Simulation summary

Mn2Nb3VO12 in #7 by HSE06 => maximum absolute local magnetic moment on Mn (atomic-sphere integration) 4.21 μ_B, maximum absolute local magnetic moment on V (atomic-sphere integration) 0.16 μ_B
NiNb2O6 in #136 by HSE06 => maximum absolute local magnetic moment on Ni (atomic-sphere integration) 1.72 μ_B
CuCN2 in #63 by HSE06 => maximum absolute local magnetic moment on Cu (atomic-sphere integration) 0.64 μ_B
MgCrSF5 in #1 by HSE06 => maximum absolute local magnetic moment on Cr (atomic-sphere integration) 2.41 μ_B, maximum absolute local magnetic moment on S (atomic-sphere integration) 0.43 μ_B
SrAcVO4 in I4mm by HSE06 => maximum absolute local magnetic moment on V (atomic-sphere integration) 1.46 μ_B
C6H16Br4CuN2 in P-1 by HSE06 => maximum absolute local magnetic moment on Cu (atomic-sphere integration) 0.59 μ_B
KWF5 in #15 by HSE06 => maximum absolute local magnetic moment on W (atomic-sphere integration) 0.89 μ_B
NiH2F6 in #15 by HSE06 => maximum absolute local magnetic moment on Ni (atomic-sphere integration) 1.77 μ_B